First-principles data

- BiTi6S13Br (space group #146): HSE06+D3 computed band gap 1.4 eV
- BaHgNpBr6 (space group #149): DFT-HSE06 computed band gap 1.1 eV
- Be2PoTe (space group #122): HSE06+D3 computed band gap 2.2 eV
- CsCuPS3 (space group P21/c): DFT-HSE06 computed band gap 3.3 eV
- CePuBr6 (space group #12): DFT-HSE06 computed band gap 3.4 eV
- HfMo5 (space group #123): TPSS computed band gap 0.0 eV
- CaGeTe2 (space group #166): DFT (LDA) computed band gap 1.5 eV
- SrMg2PtCd (space group #107): DFT-HSE06 computed band gap 0.0 eV
- C36H28N2NiO2 (space group P-1): DFT-HSE06 computed band gap 2.7 eV
- AgAuSn2Se4 (space group #42): DFT-HSE06 computed band gap 0.0 eV
- ZrHf2S2Se4 (space group #156), same cell size and shape as ZrPt2S2Se4: HSE06+D3(BJ) computed band gap 0.0 eV
- FrPdF5 (space group #74): DFT-HSE06 computed band gap 2.1 eV
- CsK2O (space group #2): DFT-HSE06 computed band gap 0.0 eV
- Ga2Al3P4As (space group #44), pressure: 8 GPa: DFT-HSE06 computed band gap 2.0 eV
- Ta2Cu2Si2AsP (space group #99), same cell size and shape as Zr2Cu2Si2AsP: LAK computed band gap 0.0 eV
- zinc blende ZnS: QSGW computed band gap 4.2 eV [observed: band gap = 3.6 eV (β, 0 K)]